{"formula": "ordered Cd0.5Zn0.5S", "sg": "I-42d", "xc": "PBEsol, harmonic", "PBEsol first phonon gap edge ratio (upper/lower, 1 if gapless)": 1.35, "phonon zero-point energy (ZPE) with the PBEsol functional [meV atom⁻¹]": 35.9, "vibrational contribution to the entropy at T = 298 K from DFT-PBEsol [J/(mol K)]": 65.6}
{"formula": "Al2RhIr", "sg": "P4/mmm", "xc": "PET-OMAD-S (machine-learned potential)", "linear CTE α_avg (300 K) [ppm/K]": 8.821, "mode-averaged Grüneisen parameter at T = 300 K": 1.982, "Cp(300 K) [J/(mol K)]": 90.60, "entropy at 298.15 K [J/(mol K)]": 105.00}
{"formula": "rock-salt lead telluride (PbTe)", "xc": "DFT (LDA)", "linear CTE α_avg (300 K) [ppm/K]": 16.81, "Cp(300 K) [J/(mol K)]": 50.82, "entropy at 298.15 K [J/(mol K)]": 107.34, "experiment": "linear thermal expansion coefficient = 19.8 10⁻⁶/K (298 K), heat capacity = 12.082 cal/(mol K) (298 K), standard entropy = 110 J/(mol K) (298 K)"}
{"formula": "Tl4LiCl5", "sg": "P4/m", "case": "element: Li", "xc": "PBEsol, harmonic", "PBEsol first phonon gap edge ratio (upper/lower, 1 if gapless)": 1.12, "phonon zero-point energy (ZPE) with the PBEsol functional [meV atom⁻¹]": 18.2, "vibrational contribution to the entropy at T = 298 K from DFT-PBEsol [J/(mol K)]": 508, "vibrational heat capacity at 298 K from PBEsol harmonic phonon calculations [J/(mol K)]": 243, "phonon band centre of the Li sublattice (DFT-PBEsol) [cm^-1]": 258, "PBEsol rms displacement of Li along one axis at 298 K [Å]": 0.184}
{"formula": "Ba2SrI6", "sg": "I4/mmm", "xc": "r2SCAN+rVV10, harmonic", "upper-to-lower edge frequency ratio of the lowest phonon band gap (r2SCAN, 1 if no gap)": 1, "r2SCAN ZPE [meV atom⁻¹]": 12.9, "r2SCAN phonon entropy Sph(298 K) [J/(mol K)]": 487.8}
{"formula": "TaTi2C2N", "sg": "P-3m1", "xc": "DFT-PBEsol", "entropy at 298.15 K [J/(mol K)]": 95.10}
{"formula": "ZnHgCdTe3", "sg": "P3m1", "xc": "DFT-PBEsol", "lowest zone-center optical phonon frequency (negative if imaginary) [cm^-1]": 20.98, "linear CTE α_avg (300 K) [ppm/K]": 5.764, "mode-averaged Grüneisen parameter at T = 300 K": 0.603, "Cp(300 K) [J/(mol K)]": 146.40, "entropy at 298.15 K [J/(mol K)]": 285.36}
{"formula": "antiperovskite AlSc3C", "xc": "DFT-PBEsol", "lowest zone-center optical phonon frequency (negative if imaginary) [cm^-1]": 186.2, "linear CTE α_avg (300 K) [ppm/K]": 7.330, "mode-averaged Grüneisen parameter at T = 300 K": 1.169, "Cp(300 K) [J/(mol K)]": 108.50, "entropy at 298.15 K [J/(mol K)]": 116.60}